Calculated properties

Zn4Te3Se (P-43m, No. 215) by r²SCAN -> one-dimensional root-mean-square displacement of zinc at 0 K 4.9 pm, one-dimensional root-mean-square displacement of zinc at room temperature 11.9 pm, one-dimensional root-mean-square displacement of selenium at 0 K 4.3 pm, one-dimensional root-mean-square displacement of selenium at room temperature 10.1 pm, one-dimensional root-mean-square displacement of tellurium at 0 K 3.9 pm, one-dimensional root-mean-square displacement of tellurium at room temperature 10.1 pm